Calculated properties

r²SCAN+rVV10 gives Cs2Ge2Se5 (C2/c, #15) a cell volume of 2500 Å³, a number of atoms in the cell of 72 and a volume per atom of 34.72 Å³.

r²SCANh predicts that zinc orthotellurate (R3, #146) has a conventional cell volume (hexagonal axes) of 318.9 Å³ and a number of formula units Z of 3.

GGA-PBE predicts that iron (I4/mmm, #139) has a volume of the conventional unit cell (2 atoms) of 21.53 Å³.

PET-MAD-S 1.6 (machine-learned potential) predicts that SrGaSi (I41md) has a cell volume (Z = 4) of 279.8 Å³.

r²SCAN+rVV10 gives CAsON2S2F5 (P21/c) a unit cell volume of 661.9 Å³ and a number of atoms in the cell of 48.

r²SCAN predicts that the strontium bismuth iodide Sr2BiI (R-3m, #166) has a cell volume V (hexagonal axes) of 496.4 Å³ and a number of atoms in the cell of 12.

HSE gives LaSb3S6 (P21/m) a unit cell volume (20 atoms) of 534.2 Å³.

MACE-MPA-0 (machine-learned potential) gives Li8SrMgB4O12 (P2/m, #10) a volume of the conventional unit cell of 266.5 Å³, a number of atoms in the cell of 26 and a volume per atom of 10.25 Å³.

r²SCAN+U predicts that CuCr2O6 (P-1) has a cell volume V of 110.2 Å³, a number of formula units Z of 1 and a volume per atom of 12.24 Å³.

GGA-PBEsol predicts that lithium nitrate (R-3c, #167) has a cell volume (hexagonal axes) of 283.4 Å³, a number of atoms in the cell of 30 and a volume per atom of 9.448 Å³.

HSE gives Li5VOF5 (P4/mmm, #123) a unit cell volume (12 atoms) of 104.3 Å³.

PBEsol+D3(BJ) gives KGaOS (Pmm2, #25) a cell volume V (4 atoms) of 79.87 Å³.